Calculations on ScPb2NbO6 in Amm2 with PBEsol yield a unit cell volume of 274.3 Å³, a number of atoms in the cell of 20 and a volume per atom of 13.72 Å³.
Calculations on ordered Cd0.5Hg0.5Te in P-4m2 with PW91 yield a volume of the conventional unit cell (4 atoms) of 146.2 Å³.
Calculations on TiMnAu4 in C2/m with HSE06 yield a unit cell volume (12 atoms) of 204.1 Å³.
With r2SCAN, we obtain for ZrHfGeO6 in P3m1 a cell volume V (Z = 1) of 92.16 Å³.
Calculations on NiPdLa2Sb2 in P-6m2 with GAM (remark: doubtful: it relaxed to a cell whose proportions differ from the given one's by over 8%) yield a unit cell volume (Z = 1) of 150.3 Å³.
Calculations on Ca2N2H in C2/c with r2SCAN yield a unit cell volume of 295.7 Å³ and a number of atoms in the cell of 20.
Calculations on IF3 in Cmc21 with LDA (remark: doubtful) yield a unit cell volume (16 atoms) of 242.5 Å³.
With r2SCAN+rVV10, we obtain for Ba6PtSb2N in P21/c a unit-cell volume of 736.0 Å³ and a number of formula units Z of 2.
Calculations on InAlAg2La in P4/mmm with PBEsol yield a unit-cell volume (Z = 2) of 223.4 Å³.
With r2SCAN, we obtain for PtSe in P42/mmc a volume of the unit cell of 86.63 Å³ and a number of formula units Z of 2.
Calculations on TaNbN2 in Pmm2 with r2SCAN yield a volume of the conventional unit cell of 86.59 Å³ and a number of formula units Z of 2.
Calculations on ordered Mg0.75Hg0.25Se in Pmn21 with r2SCAN+rVV10 yield a conventional cell volume of 427.4 Å³ and a number of atoms in the cell of 16.
Calculations on InMg2NaSe2S2 in Fmm2 with PET-OMAD-S (machine-learned potential) yield a unit cell volume (32 atoms) of 835.5 Å³.
With r2SCAN, we obtain for Sn2CuPd in P21/m a unit cell volume of 149.3 Å³ and a number of atoms in the cell of 8.
Calculations on GeSiO4 in Cmmm with PBEsol yield a volume of the unit cell of 103.4 Å³ and a number of formula units Z of 2.
With PBEsol, we obtain for ordered LaAl0.5Ga0.5S3 in P4/mmm a cell volume V (10 atoms) of 201.3 Å³.